Computed values

| compound | symmetry | functional | remark | result |
|---|---|---|---|---|
| rock-salt CdTe | Fm-3m | rVV10 | - | conventional cell volume 233.9 Å³; number of formula units Z 4 |
| V₂CrFe | Fm-3m | r2SCAN | doubtful: a missing or small moment may come from starting with too little spin, or none | conventional cell volume 188.1 Å³; number of formula units Z 4 |
| Nb₂VO₃ | P4/mmm | r2SCAN | - | conventional cell volume (6 atoms) 71.22 Å³; volume per atom 11.87 Å³ |
| LiBaLaSe3 | Cmcm | r2SCAN+rVV10 | - | conventional cell volume (Z = 4) 683.5 Å³ |
| Al₃Cu₄ | I4/mmm | r2SCAN | - | conventional cell volume (14 atoms) 179.1 Å³ |
| GaAlNAs | P-6m2 | revTPSS | - | conventional cell volume (Z = 1) 66.44 Å³ |
| MgZnSn₂O₆ | R3 | MACE-MPA-0 (machine-learned potential) | - | conventional cell volume (hexagonal axes) 353.9 Å³; number of formula units Z 3 |
| PdSe2 | Pa-3 | LDA | - | conventional cell volume 226.7 Å³; number of atoms in the cell 12 |
| Rb₂TlLu₂F₉ | P-3m1 | HSE06 | - | conventional cell volume (14 atoms) 281.1 Å³ |
| InPbTe | R-3m | LDA | - | conventional cell volume (hexagonal axes) 651.9 Å³; number of atoms in the cell 18 |
| ThCo₂Sn₂ | P4/nmm | PBEsol | - | conventional cell volume 190.4 Å³; number of atoms in the cell 10 |
| In2STe2 | Imm2 | PET-OMat-S (machine-learned potential) | - | conventional cell volume 351.4 Å³; number of atoms in the cell 10; volume per atom 35.14 Å³ |